Simulation summary

zinc-blende AlP (F-43m) by r2SCAN -> share of the positive part of the expansion at 300 K that modes with a negative Grüneisen parameter cancel, by r2SCAN 27 %, mean linear thermal expansion at 300 K in the full quasi-harmonic approximation by r2SCAN 3.5 10⁻⁶/K; vs measured: linear thermal expansion coefficient = 4.5 10⁻⁶/K (300 K)
Na3N (sodium nitride) (Pnma) by r2SCAN -> share of the positive part of the expansion at 300 K that modes with a negative Grüneisen parameter cancel, by r2SCAN 0.00 %, mean linear thermal expansion at 300 K in the full quasi-harmonic approximation by r2SCAN 48.1 10⁻⁶/K, product of Young's modulus and the square of r2SCAN's mean linear expansion at 300 K 65.2 J/(m³ K²)
zinc-blende germanium carbide by r2SCAN -> share of the positive part of the expansion at 300 K that modes with a negative Grüneisen parameter cancel, by r2SCAN 0.00 %, mean linear thermal expansion at 300 K in the full quasi-harmonic approximation by r2SCAN 3.6 10⁻⁶/K